Computed values

## Cs2I5PaS (I4mm, No. 107)
r2SCAN+rVV10 results
field gradient Vzz (Cs): -0.36 ×10²¹ V/m²
field gradient's asymmetry (Cs): 0.52
quadrupole coupling size (Cs): 0.030 MHz
highest NQR line (Cs): 0.006 MHz
field gradient Vzz (Pa): -15.0 ×10²¹ V/m²
field gradient's asymmetry (Pa): 0.00

## B12SnSr (Fm-3m, No. 225)
r2SCAN results
electron density of states mass: 0.66 m_e
effective density of conduction states at 300 K: 1.3e+19 per cm³
distance to the next conduction band: 1.17 eV
hole mass: 0.33 m_e
hole density of states mass: 1.2 m_e
effective density of valence states at 300 K: 3.2e+19 per cm³

## AgAsK2 (Cmcm, No. 63), Mn-for-Ag substitution (Mn_Ag), 12.5% Mn-doped
HSE06 results
remark: doubtful
calculated widest gap near the Fermi level: 0.706 eV

## AsCd4P3Sb4 (C2, No. 5), temperature: 600, doping: 19
r2SCAN results
complexity factor with 10¹⁹ electrons per cm³ at 600 K: 1.9
ratio of the best axis's peak power factor with electrons at 600 K to the worst axis's at that doping: 6.7
complexity factor with 10¹⁹ holes per cm³ at 600 K: 1.6
ratio of the best axis's peak power factor with holes at 600 K to the worst axis's at that doping: 1.8

## Cr2O8SrY (F222, No. 22)
r2SCAN+U results
effective density of valence states at 300 K: 1e+21 per cm³
distance to the next valence band of its spin: 2.16 eV
distance to the valence top of the other spin: 2.15 eV

## NbZn3/InGaP2 (001) Schottky contact
r2SCAN with HSE06 band edges results
remark: this method failed its lab check
electron barrier: 0.73 eV
hole barrier: 1.00 eV

## Ga2GeSe (I-42d, No. 122), temp. 300 K
r2SCAN results
cubic forces at classical thermal displacements percent of harmonic: 18
four phonon percent of heat carrying phonons scattering: 10
tunnelling percent of conductivity: 2

## CePdF6 (P-31c)
r2SCAN results
hole mass (in the ab plane): 20 m_e
hole mass (along c): 8.2 m_e